r²SCAN with the coupling to phonons predicts that MgPt7 [Fm-3m] has a r2SCAN Sommerfeld coefficient of 33.52 mJ/(mol K²).
r²SCAN with the coupling to phonons gives ErTl [Pm-3m] a r2SCAN Sommerfeld coefficient of 4.75 mJ/(mol K²).
r²SCAN with the coupling to phonons predicts that HoCoGe<sub>3</sub> [Cmmm] has a r2SCAN Sommerfeld coefficient of 10.05 mJ/(mol K²).
r²SCAN with the coupling to phonons predicts that Au<sub>2</sub>HgIn<sub>2</sub>Sn [P-4m2] has a r2SCAN Sommerfeld coefficient of 6.61 mJ/(mol K²).
r²SCAN with the coupling to phonons predicts that Ti<sub>2</sub>SiC MAX phase has a r2SCAN Sommerfeld coefficient of 4.97 mJ/(mol K²).